First-principles data

Q: What does r2SCAN give for cubic BaSbO3 (#225)?
A: The cell volume (40 atoms) is 610.8 Å³ and the volume per atom is 15.27 Å³.

Task: estimate the r2SCAN result for rhombohedral Al2CuAu4Mg (#166).
Answer: volume of the unit cell (hexagonal axes, Z = 3) 380.6 Å³

Task: estimate the SevenNet-l3i5 (machine-learned potential) result for orthorhombic CuSrBaO3 (#44).
Answer: cell volume (12 atoms) 195.9 Å³

Q: What does PBE give for NaSbO2 (C2/c)?
A: The unit-cell volume (Z = 4) is 258.6 Å³ and the volume per atom is 16.17 Å³.

Q: What does r2SCAN give for tetragonal HgTl2SiSe4 (#121)?
A: The cell volume V is 443.2 Å³ and the number of atoms in the cell is 16.

Task: estimate the PBEsol result for monoclinic PtPd4Te (#12).
Answer: unit-cell volume 187.7 Å³ and number of formula units Z 2

Q: What does r2SCAN give for orthorhombic AlPt5Li2 (#71)?
A: The unit cell volume (Z = 2) is 225.8 Å³.

Q: What does r2SCAN give for hexagonal La5Ge3 (#193)?
A: The unit cell volume (16 atoms) is 492.2 Å³.

Q: What does BEEF-vdW give for half-Heusler NiTiSb?
A: The volume of the conventional unit cell is 213.4 Å³ and the number of atoms in the cell is 12.

Task: estimate the HSE06+D3 result for rhombohedral hexaiododisilane (#148).
Answer: volume of the conventional unit cell (hexagonal axes, Z = 6) 933.6 Å³

Task: estimate the WC result for triclinic Ta2BiInO8 (#2).
Answer: cell volume (24 atoms) 305.8 Å³

Q: What does r²SCAN+U+rVV10 give for trigonal AcMnTlBr6 (#163)?
A: The volume of the unit cell is 652.3 Å³ and the number of formula units Z is 2.

Q: What does r²SCAN+D3(BJ) give for cinnabar (mercury sulfide) (#154)?
A: The volume of the conventional unit cell (6 atoms) is 144.9 Å³.

Q: What does r2SCAN give for antifluorite sodium sulfide (#225)?
A: The cell volume (Z = 4) is 272.6 Å³.

Q: What does EAM (force field) give for cubic nickel (#229)?
A: The volume of the unit cell (2 atoms) is 21.23 Å³ and the volume per atom is 10.61 Å³.

Task: estimate the r2SCAN result for rhombohedral Al2ZnLi2 (#166).
Answer: volume of the unit cell (hexagonal axes, 15 atoms) 225.3 Å³

Task: estimate the r²SCAN+SOC result for tetragonal niobium trialuminide (#123).
Answer: volume of the conventional unit cell 65.82 Å³ and number of formula units Z 1

Task: estimate the r2SCAN result for rhombohedral GaYO3 (#161).
Answer: cell volume (hexagonal axes) 335.9 Å³, number of atoms in the cell 30 and volume per atom 11.20 Å³

Task: estimate the r2SCAN result for tetragonal SnCr7 (#139) (remark: doubtful).
Answer: volume of the unit cell (16 atoms) 235.2 Å³ and volume per atom 14.70 Å³

Q: What does r2SCAN give for monoclinic Tl3CsF6 (#14)?
A: The unit cell volume (20 atoms) is 432.0 Å³.

Q: What does r2SCAN give for monoclinic SnIn4Co2Zr4 (#10)?
A: The volume of the conventional unit cell is 223.4 Å³ and the number of atoms in the cell is 11.

Task: estimate the HSE06 result for rhombohedral Zn3Cu2 (#166).
Answer: cell volume V (hexagonal axes, 15 atoms) 199.7 Å³ and volume per atom 13.31 Å³

Q: What does PBEsol give for rhombohedral Al2Ga2Sc3N7 (#160)?
A: The volume of the conventional unit cell (hexagonal axes, Z = 3) is 413.4 Å³.

Task: estimate the PBE result for L11 PtCo (#166).
Answer: unit cell volume (hexagonal axes, Z = 3) 81.84 Å³

Q: What does OFR2 give for PdAuIn2 (Fm-3m)?
A: The cell volume (16 atoms) is 293.6 Å³.

Q: What does LDA give for wurtzite aluminum arsenide (#186)?
A: The unit cell volume (Z = 2) is 89.28 Å³.

Task: estimate the r²SCAN0 result for tetragonal Ag2KPS4 (#121).
Answer: cell volume V 363.4 Å³, number of atoms in the cell 16 and volume per atom 22.71 Å³

Task: estimate the r2SCAN result for orthorhombic SnLi2TeO6 (#34).
Answer: cell volume 218.0 Å³ and number of atoms in the cell 20

Task: estimate the PBEsol result for tetragonal Hg4CdSe5 (#82).
Answer: volume of the conventional unit cell 577.2 Å³ and number of formula units Z 2

Q: What does r2SCAN give for ScAlO3 perovskite (Pnma)?
A: The conventional cell volume (20 atoms) is 185.6 Å³.

Q: What does r2SCAN give for monoclinic NbTi5C3 (#12)?
A: The unit cell volume is 969.1 Å³ and the number of formula units Z is 8.

Task: estimate the LDA result for cubic ordered GaSb0.25P0.75 (#215).
Answer: unit cell volume 172.6 Å³ and number of atoms in the cell 8